formula	space group	functional	remark	total spin moment [μB/formula unit]
manganese osmium oxide MnOs₂O₆	No. 162	r²SCAN+U	the magnetic order is undecided	1.00
calcium nitride	No. 155	DFT-r2SCAN	-	0.00
intermetallic CuPtMn₂	No. 216	WC	not the ground state	7.24
Y₂NS	No. 166	DFT-r2SCAN	-	0.00